With PBEsol, we obtain for La1 Si2 Zn3 (No. 191) a volume of the conventional unit cell (6 atoms) of 105.9 Å³ and a volume per atom of 17.64 Å³. Calculations on GeHfSiO6 (P2) with MACE-MPA-0 (machine-learned potential) yield a volume of the conventional unit cell (9 atoms) of 164.3 Å³ and a volume per atom of 18.25 Å³. With r²SCAN+U, we obtain for Sr9Ni7O21 (R-3c) a volume of the conventional unit cell (hexagonal axes) of 2784 Å³ and a number of formula units Z of 6. With SevenNet-0 (machine-learned potential), we obtain for orthorhombic perovskite BaTiO₃ a volume of the conventional unit cell (Z = 2) of 136.1 Å³ and a volume per atom of 13.61 Å³. Calculations on C3 N1 Sc4 (No. 221) with r²SCAN+D3(BJ) yield a volume of the conventional unit cell of 98.27 Å³ and a number of formula units Z of 1. Calculations on Ba1 Ga2 Ir1 (No. 194) with PBEsol yield a volume of the conventional unit cell of 185.6 Å³, a number of atoms in the cell of 8 and a volume per atom of 23.20 Å³. Calculations on zinc-blende AlN with LAK yield a volume of the conventional unit cell (8 atoms) of 84.00 Å³ and a volume per atom of 10.50 Å³. With r2SCAN, we obtain for KZn2H5 (Pnma) a volume of the conventional unit cell of 463.0 Å³, a number of atoms in the cell of 32 and a volume per atom of 14.47 Å³.